Simulation summary

1. CsMg4As3 in P4/mmm, tetragonal: DFT (PBEsol) cell volume V (8 atoms) 211.5 Å³, volume per atom 26.44 Å³
2. ZrTiN2 in R-3m, rhombohedral: r2SCAN meta-GGA cell volume (hexagonal axes) 129.4 Å³, number of formula units Z 3
3. Sr2Mg2SiGe in Pmc21: optPBE-vdW unit cell volume (12 atoms) 309.4 Å³
4. lithium manganese dioxide in I4_1/amd, tetragonal: r2SCAN meta-GGA conventional cell volume 139.2 Å³, number of formula units Z 4
5. Sn3As4 in P6_3/m, hexagonal: DFT (PBE) unit cell volume (14 atoms) 479.1 Å³
6. Ga3Bi3Te4Se2 in P-1, triclinic: DFT (PBEsol) unit-cell volume 337.0 Å³, number of atoms in the cell 12
7. Mg3Pt5B in P-62m, hexagonal: r2SCAN meta-GGA cell volume (9 atoms) 131.2 Å³, volume per atom 14.58 Å³
8. ordered GeS0.5Se0.25Te0.25 in P4mm, tetragonal: DFT (PBEsol) unit cell volume 174.8 Å³, number of atoms in the cell 8
9. Ti2S2SeTe in P3m1: rev-vdW-DF2 unit cell volume 129.5 Å³, number of formula units Z 1
10. Ti2V2C3 in R-3m: r2SCAN meta-GGA unit cell volume (hexagonal axes) 223.6 Å³, number of formula units Z 3
11. MoRh in P-6m2, hexagonal: PET-OMAD-S (machine-learned potential) cell volume V (2 atoms) 28.52 Å³
12. BaNb4O10 in Pmm2, orthorhombic: r2SCAN meta-GGA cell volume V 201.0 Å³, number of atoms in the cell 15, volume per atom 13.40 Å³
13. okayamalite (Ca2B2SiO7): r2SCAN+D4 volume of the unit cell (24 atoms) 240.7 Å³
14. Ti2CN in P-3m1: PET-MAD-S 1.6 (machine-learned potential) cell volume V 39.37 Å³, number of formula units Z 1
15. chalcopyrite LiInSe2 in I-42d: r2SCAN+rVV10 unit cell volume (16 atoms) 413.6 Å³, volume per atom 25.85 Å³
16. anti-ThCr2Si2-type Er2BiO2: DFT (PBEsol) conventional cell volume 198.2 Å³, number of atoms in the cell 10